Calculated properties

crystal & symmetry & theory & result \\
\hline
cubic zinc polonide (ZnPo) & F-43m, No. 216 & r2SCAN+rVV10 & lowest directional κ_L at 300 K (r2SCAN, phonon BTE) 10.64 W m-1 K-1; average frequency-normalised phonon linewidth at 300 K (Boltzmann transport, r2SCAN) 1.0 %; max-to-min anisotropy ratio of the phonon thermal conductivity at 300 K from r²SCAN BTE calculations 1.00; mean free path above which phonons carry half of the heat at 300 K (Boltzmann transport, r²SCAN) 214.0 nm; κ_L (avg., isotopically pure, 300 K, r2SCAN-BTE) 10.80 W m-1 K-1; largest eigenvalue of κ_lat (r2SCAN, phonon BTE, T = 300 K) 10.64 W m-1 K-1 \\
monoclinic LaSeBr & P2₁/c, No. 14 & r2SCAN+rVV10 & lowest directional κ_L at 300 K (r2SCAN, phonon BTE) 0.89 W m-1 K-1; proportion of κ_lat due to interband phonon tunnelling at 300 K (r2SCAN with vdW interactions) 13 %; average frequency-normalised phonon broadening at 300 K from r2SCAN including dispersion interactions 2.5 %; max-to-min anisotropy ratio of the phonon thermal conductivity at 300 K from r²SCAN BTE calculations 1.71; mean free path above which phonons carry half of the heat at 300 K (Boltzmann transport, r²SCAN) 5.7 nm; κ_L (avg., isotopically pure, 300 K, r2SCAN-BTE) 1.22 W m-1 K-1 \\